Simulation summary

formula & space group & theory & softest optical mode frequency at q = 0 (negative if unstable) [cm^-1] \\
\hline
SnSiC & Cm & HSE06 & 79.63 \\